| crystal | system | method | remark | formation energy (charge +1) [eV] | formation energy (charge 0) [eV] |
|---|---|---|---|---|---|
| amorphous La2Si2O7 | interstitial Na, mean over sites, Fermi level at the valence band's top, against bcc Na | DFT-r2SCAN | the same calculation in HSE06 failed its lab check; a learned potential made the glass | -3.36 | 0.79 |